Computed values

We ran r2SCAN on In2Al2N3As (space group Cm) (lattice fixed to that of In2Al2N3P) and found that its theoretical band gap is 0.00 eV.
We ran HSE06 on Y4Sn3 (space group I-43d) and found that its theoretical band gap is 0.00 eV.
We ran PBEsol on Hf3GeO8 (space group Pmmm) and found that its theoretical band gap is 1.58 eV.
When BaRu2Sb2 (space group I4/mmm) is calculated with HSE06, the theoretical band gap is 0.00 eV.
When Tb4GaSbS9 (space group Aea2) (r²SCAN-relaxed geometry) is calculated with HSE06 (remark: 4f levels left out), the theoretical band gap is 3.13 eV. In experiments on Tb4GaSbS9 (Aea2), the band gap is 2.44 eV (orthorhombic).
When a film with its surfaces parallel to the (100) planes of Rh2InSn (~9 Å thick ({110} of the parent cubic lattice), outermost In replaced by Ga) is calculated with r2SCAN, the theoretical band gap is 0.00 eV.
We ran HSE06 on K5AlW6O22 (space group C2) and found that its theoretical band gap is 5.17 eV.
We ran r2SCAN+rVV10 on C16H17NO5S (space group P-1) and found that its theoretical band gap is 2.22 eV.